Calculated properties

* Ba2PbSnH8 (P4mm): PBE+D3(BJ) volume of the conventional unit cell 187.6 Å³, number of formula units Z 1
* Ge₃WN₄ (C2/c): DFT-r2SCAN cell volume V (Z = 16) 1659 Å³
* Tl₂MnSnSe₄ (I4̄2m): CAM-B3LYP volume of the conventional unit cell (16 atoms) 480.5 Å³
* wurtzite CdO (P6₃mc): DFT-PBEsol conventional cell volume (Z = 2) 65.17 Å³, volume per atom 16.29 Å³
* AlB₆N₇ (Fmm2): PBE+D3(BJ) unit cell volume (56 atoms) 527.6 Å³
* Na₂MnPt₃ (R3̄m): DFT-r2SCAN cell volume (hexagonal axes, Z = 3) 319.0 Å³, volume per atom 17.72 Å³
* ScPdAs (F4̄3m): vdW-DF-cx volume of the unit cell 226.3 Å³, number of formula units Z 4
* HfCrNbN₃ (I4mm): DFT-PBE volume of the conventional unit cell (12 atoms) 128.5 Å³
* ordered Sn₁.₅Si₀.₅S₃ (R3): r2SCAN+rVV10 (remark: doubtful: it relaxed to a cell whose proportions differ from the given one's by over 8%) volume of the conventional unit cell (hexagonal axes, 30 atoms) 719.6 Å³
* C₁₈H₁₀Cl₂P₂ (P2₁/c): r2SCAN+D3(BJ) unit-cell volume 764.2 Å³, number of formula units Z 2
* Zr6AlGa2N3 (C2/m): HSEsol unit cell volume 377.7 Å³, number of atoms in the cell 24
* MnFePtCo₉ (P3m1): DFT-PBE cell volume V 139.3 Å³, number of formula units Z 1